Computed values

formula	symmetry	method	remark	total energy with respect to the P63/mmc structure [meV/atom]
Pd	Im-3m	PBEsol	doubtful	42.10